Calculated properties

compound, symmetry, theory, remark, HSE06+D4 adsorption energy of hydrogen [eV]
CuAlSnS4(011) surface, Imma, the study of adsorption in HSE06+D4 (starting from r2SCAN+rVV10's structures), -, -1.41
Li2Cd3O4(001) surface, C2/m, the study of adsorption in HSE06+D4 (starting from r2SCAN's structures), at this coverage, -0.10